Fe1 Ni1 Re1 in #156
functional: DFT-r2SCAN
remark: not the ground state; doubtful
unit cell volume: 38.20 Å³
number of formula units Z: 1
volume per atom: 12.73 Å³

B4 Eu1 Ru1 in #55
functional: DFT-r2SCAN
cell volume V: 250.8 Å³
number of atoms in the cell: 24
volume per atom: 10.45 Å³

rock-salt ThC
functional: DFT-r2SCAN
conventional cell volume (Z = 4): 154.3 Å³
volume per atom: 19.29 Å³

Ba3 Hf1 O9 Ti1 Zr1 in #156
functional: DFT (LDA)
unit cell volume: 202.2 Å³
number of formula units Z: 1
volume per atom: 13.48 Å³

MnAl2B6 in R-3m
functional: DFT-r2SCAN
remark: doubtful
unit cell volume (hexagonal axes): 227.5 Å³
number of formula units Z: 3
volume per atom: 8.427 Å³

Nb4BC7 in P-6m2
functional: MS-B86bl
conventional cell volume: 109.1 Å³
number of atoms in the cell: 12

Ir1 Ru2 Ti3 in #123
functional: DFT-r2SCAN
volume of the conventional unit cell: 87.28 Å³
number of formula units Z: 1
volume per atom: 14.55 Å³

Ca2 S1 Se4 Zn3 in #160
functional: DFT-r2SCAN
unit cell volume (hexagonal axes, 30 atoms): 789.2 Å³

Mg2 O1 S1 in #122
functional: DFT-PBEsol
unit cell volume: 261.1 Å³
number of atoms in the cell: 16
volume per atom: 16.32 Å³

C3 Ta3 W2 Zr1 in #156
functional: DFT-HSE06
unit cell volume (Z = 1): 123.1 Å³

C1 Ce1 P1 Ru2 in #63
functional: r2SCAN+rVV10
conventional cell volume (20 atoms): 299.6 Å³

Ba1 Si6 in #63
functional: DFT-PBE
cell volume V (28 atoms): 563.7 Å³
volume per atom: 20.13 Å³